Calculated properties

TiₓV₁₋ₓAu₄ (x = 0.5) (I4/m), substitutionally disordered alloy; r2SCAN; mean sizes of spin moments in atomic spheres (Ti) 0.10 μB; mean sizes of spin moments in atomic spheres (V) 2.32 μB